Calculated properties

Sr2BN2(N3) in C2/m, No. 12 was studied in DFT-r2SCAN, where its unit-cell volume (16 atoms) equals 289.4 Å³.

Within r2SCAN+U, RaSrMn2O6 in P63/mmc is found to have a unit cell volume of 251.4 Å³ and a number of formula units Z of 2.

Hf2TaSi2 in P4/mbm was studied in DFT-r2SCAN, where its cell volume V equals 170.7 Å³, its number of formula units Z equals 2 and its volume per atom equals 17.07 Å³.

Within r2SCAN+rVV10, Ba3(O2)F4 in C2/m, No. 12 is found to have a conventional cell volume (Z = 2) of 329.6 Å³.

Within LAK, BaPdSnSi2 in I4mm, No. 107 is found to have a unit cell volume (Z = 2) of 234.9 Å³.

DyCuO2 in P63/mmc was studied in DFT-r2SCAN, where its cell volume equals 122.2 Å³ and its number of formula units Z equals 2.

CrAs2 in P-6m2, No. 187 was studied in BEEF-vdW, where its unit cell volume equals 53.04 Å³ and its number of atoms in the cell equals 3.

YPdRuO5 in C2/m was studied in DFT-r2SCAN, where its unit-cell volume (64 atoms) equals 907.5 Å³.

Within WC, Rb2SrCdP2 in P-4m2, No. 115 is found to have a conventional cell volume (Z = 1) of 182.0 Å³.

Within DFT-PBEsol, LaGa2AlSb4 in C2/m, No. 12 is found to have a unit-cell volume (Z = 2) of 405.0 Å³.

Hf5Zn in P-62m, No. 189 was studied in PET-MAD-S 1.6 (machine-learned potential), where its cell volume V (6 atoms) equals 125.7 Å³ and its volume per atom equals 20.95 Å³.

TiSnS4 in P-4m2, No. 115 was studied in DFT-r2SCAN, where its volume of the unit cell equals 523.7 Å³ and its number of formula units Z equals 4.

Li2Ti4N5 in C2/m, No. 12 was studied in DFT-r2SCAN, where its cell volume V equals 227.0 Å³ and its number of formula units Z equals 2.

Within DFT-r2SCAN, Zr5Pt3O in P6_3/mcm, No. 193 is found to have a conventional cell volume of 314.1 Å³, a number of atoms in the cell of 18 and a volume per atom of 17.45 Å³.

Within vdW-DF-C09, ZnPbO2 in P4mm is found to have a volume of the unit cell of 191.9 Å³ and a number of formula units Z of 3.

Within DFT-r2SCAN, Y2AgSiAs in R3m, No. 160 is found to have a volume of the conventional unit cell (hexagonal axes) of 338.6 Å³ and a number of formula units Z of 3.

Ca4SnSe5 in C2/m, No. 12 was studied in r2SCAN+rVV10, where its unit cell volume (Z = 2) equals 524.0 Å³.

TaW4Mo in P-3m1, No. 164 was studied in LAK, where its cell volume V (6 atoms) equals 100.6 Å³.

rhombohedral BaTiO3 was studied in rigid-ion Morse (force field) (remark: doubtful), where its unit cell volume (hexagonal axes, Z = 3) equals 192.3 Å³.

NaLiCu2Se2 in P4mm, No. 99 was studied in PW91, where its unit cell volume equals 109.5 Å³ and its number of formula units Z equals 1.

Within SevenNet-l3i5 (machine-learned potential), MnSe in R-3m is found to have a unit-cell volume (hexagonal axes, 6 atoms) of 118.9 Å³ and a volume per atom of 19.81 Å³.

V7W in I4/mmm, No. 139 was studied in OFR2, where its unit-cell volume (Z = 2) equals 214.9 Å³.

Within DFT-HSE06, ZrI3 in Pmmn is found to have a cell volume (16 atoms) of 743.2 Å³.

Within PET-OMAD-S (machine-learned potential), BaPt2As2 in I4/mmm, No. 139 is found to have a conventional cell volume of 212.0 Å³, a number of atoms in the cell of 10 and a volume per atom of 21.20 Å³.